Calculations on ordered BeTe0.8S0.2 in #9 with a model fitted to full electron-phonon transport (PBEsol, on bands fitted to HSE06's, with spin-orbit coupling) yield a best power factor with holes, as a mean over directions, by a model fitted to full matrix elements of 18 μW/(cm K²). With a model fitted to full electron-phonon transport (PBEsol, on bands fitted to HSE06's, with spin-orbit coupling), we obtain for WSe2 in P63/mmc a best power factor with holes, as a mean over directions, by a model fitted to full matrix elements of 40 μW/(cm K²).